DFT results

Within DD-RSH-CAM, the point defect Cr(Cu) in Cu₂Al₂SeS₃ (C2) is found to have a double donor level (2+/+) above E_v of 0.93 eV, a double donor level (2+/+) below E_c of 2.68 eV, a donor level (+/0) above E_v of 1.79 eV, a donor level (+/0) below E_c of 1.82 eV and an acceptor level (0/-) above E_v of 3.52 eV.
Interstitial Ta in Sr2TaN3 (C2/c) was studied in DD-RSH-CAM (remark: further charges may be stable), where its acceptor level (0/-) above E_v equals 3.11 eV and its acceptor level (0/-) below E_c equals 0.89 eV.
The point defect C(O) in zirconium oxide (ZrO₂) (Pca2₁) (Wyckoff site 4a, x = 0.13, y = 0.43, z = 0.36) was studied in HSE06 (remark: further charges may be stable), where its transition level (0/2-) above E_v equals 3.22 eV and its transition level (0/2-) below E_c equals 2.29 eV.
Within DD-RSH-CAM, the point defect Hᵢ in dimagnesium silicate (Mg₂SiO₄) (P3̄m1) is found to have a transition level (+/-) above E_v of 6.61 eV and a transition level (+/-) below E_c of 2.50 eV.
The point defect Hᵢ in magnesium tantalum nitride (Mg₂TaN₃) (C2/m) was studied in DD-RSH-CAM, where its donor level (+/0) above E_v equals 2.39 eV and its donor level (+/0) below E_c equals 0.00 eV.
The point defect Hᵢ in calcium magnesium diphosphate (CaMgP₂O₇) (P1̄) was studied in HSE06, where its transition level (+/-) above E_v equals 4.41 eV and its transition level (+/-) below E_c equals 2.80 eV.
Within HSE06, interstitial H in K3OI (Pm-3m) is found to have a donor level (+/0) above E_v of 2.30 eV and a donor level (+/0) below E_c of 0.08 eV.
The point defect C(O) in laurionite-type lead iodide hydroxide was studied in HSE06 (remark: further charges may be stable), where its transition level (4+/3+) above E_v equals 0.12 eV, its transition level (4+/3+) below E_c equals 3.57 eV, its triple donor level (3+/2+) above E_v equals 0.70 eV, its triple donor level (3+/2+) below E_c equals 2.98 eV, its double donor level (2+/+) above E_v equals 1.68 eV and its double donor level (2+/+) below E_c equals 2.00 eV.
Within r2SCAN with HSE06 band edges, Y on Ba's site in BaZnF4 (Cmc21) is found to have a transition level (+/-) above E_v of 5.59 eV and a transition level (+/-) below E_c of 1.55 eV.
The point defect Sr(Ag) in AgGa₂AsSe₂ (I4̄m2) was studied in r2SCAN+rVV10 with HSE06 band edges, where its donor level (+/0) above E_v equals 0.90 eV and its donor level (+/0) below E_c equals 0.01 eV.
The point defect Oᵢ in brannerite-type magnesium metavanadate (C2/m) was studied in HSE06, where its donor level (+/0) above E_v equals 1.55 eV, its donor level (+/0) below E_c equals 2.61 eV, its transition level (0/2-) above E_v equals 3.10 eV and its transition level (0/2-) below E_c equals 1.05 eV.
Within HSE06, the Sn(Ga)–Ga(As) center in zinc blende gallium(III) arsenide (remark: Ga_As–Sn_Ga(+1) can rearrange into a lower defect; Ga_As–Sn_Ga(0) can rearrange into a lower defect) is found to have a donor level (+/0) above E_v of 0.13 eV and a donor level (+/0) below E_c of 1.21 eV.